{"compound": "Rb₂GdTmS₄", "space_group": "#164", "method": "r²SCAN+rVV10", "volume of the conventional unit cell [Å³]": 214.2, "number of atoms in the cell": 8, "volume per atom [Å³]": 26.77}
{"compound": "HfMoN2", "space_group": "Pnma", "method": "HSE06", "volume of the unit cell (Z = 4) [Å³]": 171.4}
{"compound": "YNaSn₂S₄", "space_group": "#10", "method": "PBEsol", "conventional cell volume [Å³]": 183.4, "number of atoms in the cell": 8}
{"compound": "pyrite-type lead dioxide", "space_group": "#205", "method": "SevenNet-0 (machine-learned potential)", "volume of the unit cell (12 atoms) [Å³]": 162.8}